formula; symmetry; method; result
Bi1 Nb2 S6; #12; PBEsol+DMFT; coefficient of the T-linear term in the electronic heat capacity 2.970 mJ/(mol K²)
Fe2 Zn3; #139; r²SCAN; "E above hull 16 meV/atom; cohesion energy 2.76 eV per atom; density of states at the Fermi level 0.39 per eV per atom; γ_band 4.65 mJ/(mol K²); density 7.96 g/cm3"